Formula	Symmetry	Case	Functional	Remark	Result
AlTi2O5 (aluminum titanium oxide)	Cmcm, No. 63	(001) surface, terminated by a half-occupied layer of AlO, with O beneath	r²SCAN	-	work function 2.8 eV
ordered Ga0.2Al0.8P	Imm2, No. 44	-	r²SCAN	-	rms displacement along one axis at 0 K (Ga) 0.042 Å; rms displacement along one axis at 0 K (Al) 0.051 Å; rms displacement along one axis at 0 K (P) 0.048 Å
La-Ag-Ga compound La2AgGa2	C2/m, No. 12	-	r²SCAN	-	plasma frequency 2.24 eV; rms Fermi velocity 2.67 ×10⁵ m/s; resistivity times mean free path 29.2 ×10⁻¹⁶ Ω m²; lowest plasma frequency 1.84 eV; highest plasma frequency 2.42 eV; resistivity times mean free path along best axis 23.9 ×10⁻¹⁶ Ω m²
K2LiMn(CO3)(PO4)	P2_1/m, No. 11	-	r2SCAN+U	-	field gradient Vzz (K) 1.85 ×10²¹ V/m²; field gradient's asymmetry (K) 0.80; quadrupole coupling size (K) 2.70 MHz; highest NQR line (K) 1.49 MHz; field gradient Vzz (Li) -0.48 ×10²¹ V/m²; field gradient's asymmetry (Li) 0.40
Ti-Ta-Nb compound Ti2Ta2Nb5	P-1, No. 2	-	r²SCAN	-	elastic constant (C45) 4.9 GPa; elastic constant (C46) -5.2 GPa; elastic constant (C56) 0.9 GPa
Er2Rh3Ge	R-3m	-	r²SCAN	metallic, and in good metals electrons carry most of the heat	bulk over shear modulus 2.63; longitudinal sound speed 4.50 km/s; transverse sound speed 2.26 km/s; mean sound speed 2.54 km/s; Debye temperature 292 K; minimum lattice thermal conductivity 0.75 W/(m K)
monoclinic Ba2BiTaO6	-	-	r2SCAN0	-	static permittivity 139
CaSn2Br6	C2/m	sheet, 2 layers	rVV10	-	cleavage energy 0.2 J/m2
Sc5P4O	I4, No. 79	-	r²SCAN	-	shear modulus 64.3 GPa; Young's modulus 157 GPa; Poisson ratio 0.22; density 3.46 g/cm³; hydrostatic bulk modulus 94.6 GPa; universal anisotropy index 0.21
Ag2GeTeS2	Imm2, No. 44	S_Ge, defect formation energy minimized over growth conditions	r2SCAN+rVV10 with HSE06 band edges	-	formation energy with Fermi level at valence band top (charge +1) 2.01 eV; formation energy with Fermi level at valence band top (charge 0) 2.05 eV; formation energy with Fermi level at valence band top (charge -1) 2.88 eV; formation energy with Fermi level at valence band top (charge -2) 4.07 eV
C-type promethium sesquioxide	-	at 600 kelvin	r²SCAN	-	median free path (heat carriers) 69 nm; median speed (heat carriers) 2.7 km/s; median lifetime (heat carriers) 21 ps
ordered CuIn0.5Al0.5Te2	I-4, No. 82	H_i, defect formation energy minimized over growth conditions	r2SCAN+rVV10 with HSE06 band edges	-	formation energy with Fermi level at valence band top (charge +1) 1.39 eV; formation energy with Fermi level at valence band top (charge 0) 2.18 eV; formation energy with Fermi level at valence band top (charge -1) 2.42 eV
PbGa12O19 (lead gallium oxide)	P6_3/mmc, No. 194	-	r²SCAN	-	nearest neighbours (Ga–O) 1.84 Å; nearest neighbours (Pb–O) 2.82 Å
MgCdTe2	P-3m1	3 + 3 superlattice	SG4	-	density of states within about 0.4 eV of the Fermi level 0.161 states/eV per atom
In3GaAlN5	R3m	-	PBEsol	without LO-TO splitting	top optical phonon 756 cm-1
Ag2HgSiTeSe3	Cm	electrons	HSE06+SOC	-	Seebeck coefficient at 300 K (doping 1e+18 per cm³) -241 μV/K; Seebeck coefficient at 300 K (doping 1e+19 per cm³) -86 μV/K; Seebeck coefficient at 300 K (doping 1e+20 per cm³) -37 μV/K
ZrRh5In4	P4/mmm	-	r²SCAN	-	volume 17 Å³/atom
ScCu2GaO4	P-3m1	+1.5% biaxial strain in the (0001) plane	r²SCAN	-	lowest optical phonon at the zone centre (negative if imaginary) 27.91 cm⁻¹; mean lattice thermal conductivity at 300 K 14.14 W/(m K); lattice thermal conductivity across the c axis at 300 K 11.09 W/(m K); lattice thermal conductivity along the c axis at 300 K 20.26 W/(m K); mean lattice thermal conductivity at 300 K with a single isotope of each element 14.36 W/(m K)
SrZnTeO5	C2/c	-	r²SCAN	-	electron Frohlich coupling 1.94; electron polaron binding 105 meV; electron polaron mass 0.53 m_e; mean longitudinal polar phonon 53 meV
Sr2Pt4AlGe3 (strontium platinum aluminum germanide)	P-4m2, No. 115	-	r²SCAN	-	states at the Fermi level 0.49 per eV per atom
Ru-Ir-Co compound Ru3Ir2Co5	P3m1, No. 156	-	rev-vdW-DF2	-	density of states within about 0.4 eV of the Fermi level 1.109 states/eV per atom; spin polarisation near the Fermi level -9.75 %; largest spin moment on one atom 1.633 μB
rhombohedral PdCoO2(01-12) with an orthorhombic dimolybdenum carbide (101) overlayer	-	-	r2SCAN+rVV10	-	work of separation 3.03 J/m²; shortest distance across 2.02 Å; contact potential -0.934 eV
Cs3Hg2PaSe6 (cesium mercury protactinium selenide)	C2/m, No. 12	-	r2SCAN+rVV10	-	energy above hull 55 meV/atom; cohesive energy 3.37 eV/atom; density 6.16 g/cm³; formation energy with spin-orbit coupling -1.137 eV/atom
Cu3Be2O5 (copper beryllium oxide)	P4_2/mmc, No. 131	-	r2SCAN+U	-	shear modulus 52 GPa; Young's modulus 143 GPa